| Formula | Symmetry | Functional | Result |
|---|---|---|---|
| Sc2O3 (scandium oxide) | R-3 | PET-OMAD-S (machine-learned potential) | conventional cell volume (hexagonal axes) 365.0 Å³; number of atoms in the cell 30 |
| CdZn2Se3 | P3m1 | PET-OMAD-S (machine-learned potential) | conventional cell volume 145.3 Å³; number of formula units Z 1 |